Computed values

## AlGaInP$_3$ [P3m1]
r2SCAN+D3(BJ) results
unit cell volume: 131.5 Å³
number of formula units Z: 1
volume per atom: 21.92 Å³

## Zn$_2$Ti$_3$N [P4$_1$32]
r²SCAN results
unit cell volume (Z = 4): 318.0 Å³

## Ti$_2$CaPbO$_6$ [P4/mmm]
PET-OMAD-S (machine-learned potential) results
unit cell volume: 116.7 Å³
number of atoms in the cell: 10

## PbCl2-type barium iodide
revTPSS results
unit cell volume: 508.9 Å³
number of atoms in the cell: 12
volume per atom: 42.41 Å³

## Sc$_2$FeSiGe [Imm2]
r²SCAN results
unit cell volume: 163.7 Å³
number of atoms in the cell: 10

## WTi$_3$Si$_4$ [Pm]
PET-OMAD-S (machine-learned potential) results
unit cell volume (8 atoms): 113.9 Å³
volume per atom: 14.24 Å³

## K4BrF3 [Pm-3m]
GGA-PBEsol results
unit cell volume (8 atoms): 196.0 Å³

## MnCs$_2$F$_8$ [Pnma]
r2SCAN+rVV10 results
unit cell volume: 729.1 Å³
number of atoms in the cell: 44
volume per atom: 16.57 Å³

## AuNb [P4/nmm]
MS-B86bl results
unit cell volume: 69.46 Å³
number of formula units Z: 2

## RbGe$_2$N$_3$ [Cmc2$_1$]
r²SCAN results
unit cell volume (Z = 4): 321.8 Å³
volume per atom: 13.41 Å³

## Ga2Al2N3P [Pm]
GGA-PBEsol results
unit cell volume: 103.3 Å³
number of formula units Z: 1

## Cd$_3$Sc [P6$_3$/mmc]
r²SCAN results
unit cell volume (Z = 2): 168.8 Å³

## α-tin [Fd$\bar{3}$m]
PET-MAD-S 1.6 (machine-learned potential) results
unit cell volume: 285.0 Å³
number of atoms in the cell: 8

## PbSr$_4$S$_5$ [I4/m]
GGA-PBEsol results
unit cell volume: 530.5 Å³
number of formula units Z: 2

## La$_2$MgSiO$_6$ [R$\bar{3}$]
LDA+U results
unit cell volume (hexagonal axes, 30 atoms): 318.6 Å³

## WMo7N8 [P3m1]
PET-OMAD-S (machine-learned potential) results
unit cell volume: 157.4 Å³
number of formula units Z: 1